First-principles data

r²SCAN+rVV10 run on HfCuBi in Pmma finished: mean Bader charge (Hf) = 1.47 e, mean Bader charge (Cu) = -0.92 e, mean Bader charge (Bi) = -0.55 e
r²SCAN+rVV10 run on Cs2PtTe2 in Immm finished: calculated band gap = 1.14 eV
r2SCAN meta-GGA run on Ni5B3 in Cmcm finished: calculated band gap = 0.00 eV
r2SCAN meta-GGA run on In7GaSe5S3, Ge substituting for In (site 1 of 7) in a sheet, 1 in 14 finished: lattice constant a = 3.952 Å, lattice constant b = 13.61 Å, height between the outermost atoms = 5.449 Å, mean distance from the doped site to its 4 nearest neighbours = 2.538 Å, change in area per atom = -0.125 %
r2SCAN meta-GGA run on Mg8AgZn2 in Immm finished: plasma frequency = 5.84 eV, rms Fermi velocity = 9.56 ×10⁵ m/s, resistivity times mean free path = 14.7 ×10⁻¹⁶ Ω m², lowest plasma frequency = 5.60 eV, highest plasma frequency = 6.06 eV, resistivity times mean free path along best axis = 14.0 ×10⁻¹⁶ Ω m²
r²SCAN+rVV10 shifted to the HSE06 gap run on BaErAgSe3 in Cmcm (remark: 4f levels left out) finished: calculated onset above band gap = 0.45 eV, onset of direct absorption at 10 per μm = 3.63 eV, direct absorption at 589 nm = 0.00 per μm, efficiency of an ideal solar cell 0.5 μm thick by direct absorption = 9.3 %
optB88-vdW run on Ir5RhAl6 in Cmmm, neutral Rh-on-Ir antisite defect (Rh_Ir) (site 2 of 3), supercell of 36 atoms finished: density of states within about 0.4 eV of the Fermi level = 0.316 states/eV per atom
r2SCAN meta-GGA run on MgRhPt2 in P4/mmm finished: plasma frequency = 6.29 eV, rms Fermi velocity = 5.88 ×10⁵ m/s, resistivity times mean free path = 7.93 ×10⁻¹⁶ Ω m², lowest plasma frequency = 5.86 eV, highest plasma frequency = 6.50 eV, resistivity times mean free path along best axis = 7.68 ×10⁻¹⁶ Ω m²